[DFT-r2SCAN] ZrAu2Zn2 (Cmcm): V_zz(Zr) = -2.43 ×10²¹ V/m², zirconium electric field gradient (EFG) asymmetry parameter = 0.02, size of the Zr NMR quadrupolar coupling C_Q = 10.3 MHz, Zr NQR frequency ν_NQR (highest line) = 3.10 MHz
[r2SCAN with the coupling to phonons] C3NbZr2 (P63/mmc), spin-orbit: if heavy: r2SCAN electronic specific heat coefficient γ, including any spin-orbit correction = 16.84 mJ/(mol K²)
[DFT-r2SCAN] Mn2Ga5 (P4/mbm), neutral Mn vacancy, Mn-rich: formation energy before geometry optimization = 1.02 eV, change in net magnetic moment = -2.2 μB
[DFT-r2SCAN] P4Rh4Y3 (Immm): compression modulus = 160 GPa